* rhombohedral C2 Ge3 Pb3 in R3m, #160: r²SCAN+SOC enthalpy of formation 0.56 eV per atom
* monoclinic Br1 H1 I1 Li1 in Pm, #6: DFT-PBEsol enthalpy of formation -0.82 eV per atom